Simulation summary

DFT-r2SCAN predicts that AgBr3Mg in R-3, No. 148 has a unit-cell volume (hexagonal axes, Z = 6) of 814.3 Å³.

DFT-r2SCAN predicts that TaNb3Se6 in P6322 has a unit cell volume of 417.8 Å³ and a number of formula units Z of 2.

DFT-r2SCAN gives Y5Mo2O12 in C2/m a volume of the conventional unit cell (Z = 2) of 495.1 Å³ and a volume per atom of 13.03 Å³.

r2SCAN+D3(BJ) predicts that boron monoselenide in R-3m, No. 166 has a cell volume (hexagonal axes, 12 atoms) of 194.0 Å³ and a volume per atom of 16.17 Å³.

MACE-MPA-0 (a learned potential that was trained on PBE), at its own relaxed structure and not DFT's predicts that cubic Laves phase Co2Sc has a unit-cell volume (24 atoms) of 327.6 Å³.

DFT-r2SCAN gives Ca2FGa2N2Na in I4/mmm, No. 139 a volume of the unit cell of 243.4 Å³ and a number of formula units Z of 2.

DFT-r2SCAN predicts that Ag4Al3GaSc4 in Imm2, No. 44 has a conventional cell volume of 448.5 Å³, a number of formula units Z of 2 and a volume per atom of 18.69 Å³.

PET-OMat-S (machine-learned potential) gives C15 HfMo2 a unit-cell volume (24 atoms) of 433.3 Å³.